DFT results

Crystal	Space group	Case	Theory	Result
Sr3Mg2Cu2Sb4	P-3m1, trigonal	-	r2SCAN with spin–orbit coupling	valence spin splitting 0.00 meV; valence spin splitting coefficient α 0.00 eV Å; conduction spin splitting 0.00 meV; conduction spin splitting coefficient α 0.00 eV Å
Sr3B2S6	C2/c	at 600 K	r2SCAN meta-GGA	frequency below which heat is carried in 100 nm grains (50%) 53 cm-1; frequency below which heat is carried in 100 nm grains (90%) 110 cm-1